First-principles data

trigonal Ta2NbV2N5 (P3m1) by HSE06 → cell volume 97.90 Å³, number of atoms in the cell 10
tetragonal CaBe2N2 (I4/mcm) by r2SCANh → conventional cell volume 208.6 Å³, number of formula units Z 4
scheelite LuNbO4 (I41/a) by PBEsol → unit cell volume 281.7 Å³, number of atoms in the cell 24
tetragonal SrN2 (I4/mmm) by LDA → unit-cell volume (6 atoms) 85.81 Å³
rhombohedral Sr2SeI2 (R-3m) by LDA → unit cell volume (hexagonal axes) 535.1 Å³, number of formula units Z 3
AgTiO2 (Pmmn) by r2SCAN+U → unit-cell volume (Z = 20) 1046 Å³
tetragonal SrNi4In2 (I4/mcm) by SevenNet-0 (machine-learned potential) → unit cell volume (28 atoms) 493.4 Å³
orthorhombic Ti3Pd4Si4 (Immm) by HSE12 → conventional cell volume 324.9 Å³, number of formula units Z 2, volume per atom 14.77 Å³
rhombohedral Cd5STe4 (R3m) by PBEsol → cell volume (hexagonal axes) 970.1 Å³, number of formula units Z 3
orthorhombic IrSbS (Pbca) by r2SCAN → unit cell volume 456.0 Å³, number of formula units Z 8
Sr2HgGe (Fm-3m) by LDA → volume of the unit cell (Z = 4) 436.3 Å³, volume per atom 27.27 Å³
trigonal In4YSc3N8 (P3m1) by SevenNet-0 (machine-learned potential) → unit-cell volume 252.0 Å³, number of formula units Z 1